DFT results

HSE run on C15 Laves phase TaV2, -3% uniaxial deformation along [110] finished: density of electronic states g(E) within roughly 0.2 eV on either side of the Fermi level = 0.941 states/eV per atom, longitudinal stress in uniaxial tension (+) or compression (−) = -2.210 GPa
r²SCAN run on Sb3Se2 [R-3m] finished: density of electronic states g(E) within roughly 0.2 eV on either side of the Fermi level = 0.580 states/eV per atom
optB88-vdW run on Ag3Al [Pm-3m], on the lattice of Ag3In finished: density of electronic states g(E) within roughly 0.2 eV on either side of the Fermi level = 0.339 states/eV per atom, mean Fermi speed = 10.93 10⁵ m/s
r²SCAN run on Ga3RhY2(10-10) [P63/mmc], 9.4 Å thick layer finished: density of electronic states g(E) within roughly 0.2 eV on either side of the Fermi level = 0.433 states/eV per atom
HSE run on Nb3Pd2 [I4/mmm] finished: density of electronic states g(E) within roughly 0.2 eV on either side of the Fermi level = 0.632 states/eV per atom